Within r²SCAN, LuMnGe2(110) surface (#65) is found to have a surface energy of 1.35 J/m2. Sc5RhIr4 (#123) was studied in r²SCAN, where its calculated band gap with spin-orbit coupling equals 0.00 eV. Within r²SCAN, Ag2Pd3O8 (#12) is found to have a mean Bader charge (Ag) of 1.02 e, a mean Bader charge (Pd) of 1.50 e and a mean Bader charge (O) of -0.81 e. Within r²SCAN, MgPtO3 (#161) (temperature: 300) is found to have a lattice thermal conductivity along c at 300 K by the Boltzmann equation in r2SCAN of 45.52 W/(m K). Experimentally, Ni2Si (Pnma) has a formation enthalpy of -34.1 kcal/mol (orthorhombic, 298 K). Ni2Si (Pnma) was studied in the RPA on formation and cohesion (on r²SCAN's orbitals), where its formation energy by the RPA equals -0.439 eV per atom and its cohesive energy by the RPA equals 4.77 eV per atom. Within r²SCAN, La2NiGa3 (#69) is found to have an interband ε2 (3 eV) of 8.0 and an interband ε2 (5 eV) of 8.4. Hf5FeSb2 (#140) was studied in r²SCAN, where its energy of formation equals -0.44 eV/atom. Sc3Cu3Bi4 (#220) was studied in r²SCAN shifted to the HSE06 gap, where its direct absorption at 589 nm equals 94 per μm and its efficiency of an ideal solar cell 0.5 μm thick by direct absorption equals 16.8 %.